At the r²SCAN level, Hf3O12Sc4 in P1, #1 shows a band gap Eg neglecting spin-orbit coupling (r2SCAN) of 4.76 eV.
According to r²SCAN, CeH6NaRh in F-43m, #216 has a magnetic moment of 0.00 μB/atom.
Measurements on CuGeO3 (Pmma) find a density of 5.11 g/cm³. According to r2SCAN+rVV10, CuGeO3 in C2/m, #12 has an energy above the ground-state hull of 93 meV per atom, an E_coh of 4.72 eV/atom and a density ρ of 5.46 g/cm3.
At the r2SCAN+rVV10 level, amorphous Al86Mg14 oxide (remark: a learned potential made the glass; this method failed its lab check; its conductivities tend to be low) shows an Allen–Feldman (AF) thermal conductivity at T = 300 K of 1.54 W/mK and a heat diffusivity at 300 K of 0.614 mm²/s.
At the r2SCAN+rVV10 level, Sn-119 Mossbauer data on At2Lu2Sn in R-3m, #166 shows a Sn isomer shift δ (vs. CaSnO3 or SnO2) of 1.79 mm/s, a ΔEQ(Sn) of -0.03 mm/s, an electric field gradient Vzz at Sn of 0.37 ×10²¹ V/m² and an EFG asymmetry (Sn) of 0.00.
At the r²SCAN level, cubic Li3Sb shows a B/G of 1.20, a speed of longitudinal sound waves of 4.58 km/s, a sound velocity vT (shear mode) of 2.88 km/s, a vm of 3.17 km/s, a Debye temperature of 363 K and a minimum lattice thermal conductivity of 0.85 W/mK.
According to r2SCAN+rVV10, Cd2STe in R3m, #160 has a lattice thermal conductivity along the most conductive direction at 300 K (BTE, r2SCAN) of 3.71 W/mK.
According to HSE06, Mg on Al's site in Sr2AlGeP in P21/m has a charge-state transition level (0/-) referenced to the VBM of 0.00 eV and a charge-state transition level (0/-) under the CBM of 0.68 eV.
At the r2SCAN+U level, 3R-AgCoO2(01-15) (no spin) shows a surface energy γ of 1.61 J m-2.
At the HSEsol level, PPt6Y2 in C2/m, #12 shows a bulk modulus of 195 GPa.
At the r2SCAN-L level, Nb3W2 in I4/mmm, #139 shows an atomic volume of 17.2 Å³ per atom.
At the r²SCAN level, Al2Co2Ti in I4/mmm, #139 shows a DOS near EF (about ±0.2 eV) of 0.693 states/eV per atom, a spin polarization near the Fermi level of -46.28 % and a highest spin moment of any atom of 1.707 μB.
At the r2SCAN+rVV10 level, AsBiCu2Rb4 in Amm2, #38 shows an atomic volume of 33.5 Å³ per atom.
At the PET-OMat-S (machine-learned potential) level, Cr2Mo2NbTa in Imm2, #44 (remark: without LO-TO splitting) shows a top zone-centre optical mode of 366 1/cm.
At the r²SCAN level, Sc6CoSb2 in P-62m shows a density ρ of 4.82 g/cm3, an E_compound − E_competing phases of 10 meV per atom, an E_coh of 4.42 eV/atom and a Fermi-level density of states of 0.60 per eV per atom.
At the PBEsol level, AlLuNb2O8 in Cm, #8 shows a wavenumber of the lowest-lying optical phonon at the Brillouin zone centre (negative if imaginary) of 83.03 1/cm.
At the r²SCAN level, Au4CaGe2 in C2/m, #12 shows a plasma energy of 4.14 eV, a r.m.s. Fermi speed of 8.68 ×10⁵ m/s, a product of resistivity and mean free path of 26.1 ×10⁻¹⁶ Ω m², a plasma frequency along the direction where it is lowest of 3.06 eV, a highest plasma frequency ωp in any direction of 4.98 eV and a product of resistivity and electron mean free path along the most favourable axis of 19.5 ×10⁻¹⁶ Ω m².
At the r²SCAN level, Co2Sc2Sn in Immm, #71 shows a scandium site moment of -0.31 μB and a cobalt site moment of 1.22 μB.
At the HSE06 level, BaO2Zn in Cmcm, #63 shows a calculated lowest direct bandgap of 3.87 eV.
At the r²SCAN level, Ca5N2Sn3Sr2 in Cmmm, #65 shows a g(EF) of 0.15 per eV per atom.
At the LDA level, Co2NiAl5 in I4mm (+2.4% uniaxial strain along [100], other dimensions held) shows a DOS near EF (about ±0.2 eV) of 0.499 states/eV per atom.
At the r²SCAN level, CaPd2Ag10 in Fmmm shows an electric field gradient Vzz at Ca of -0.62 ×10²¹ V/m², an EFG asymmetry (Ca) of 0.51, a magnitude of the Ca quadrupole coupling constant of 0.609 MHz, a max. NQR freq. (Ca) of 0.127 MHz, an electric field gradient Vzz at Pd of -4.89 ×10²¹ V/m² and an EFG asymmetry (Pd) of 0.76.
According to r²SCAN, Ca3Ga3Ge3O14 in P321, #150 has a magnetization of 0.041 T and a P(EF) of -100 %.
At the r²SCAN level, Ga4Ir5Mg in P4/mmm, #123 shows a 400–700 nm absorption cross section per volume of a sphere in water in the small-particle limit of 15 μm²/μm³ and a 700–1350 nm absorption cross section per volume of a sphere in water in the small-particle limit of 6.4 μm²/μm³.